Computed values

Ba10HgPtV6O24 [#143], temperature: 300 | Boltzmann equation in PET-MAD, on a structure that the potential relaxed and DFT didn't | avg. phonon linewidth/frequency (300 K, BTE, ML potential): 8.09 %